Computed values

[r²SCAN] Ca2AgAu3Al4 in P-4m2: conventional cell volume (10 atoms) = 201.6 Å³, volume per atom = 20.16 Å³
[rev-vdW-DF2] orthorhombic AuS2Cl in C222_1, orthorhombic: conventional cell volume (16 atoms) = 391.4 Å³
[PET-OMat-S (machine-learned potential)] tetragonal CaAg2SnSe4 in I-4, tetragonal: conventional cell volume (Z = 2) = 486.5 Å³, volume per atom = 30.40 Å³
[rVV10] ZrV2C2 in Immm: conventional cell volume (10 atoms) = 125.6 Å³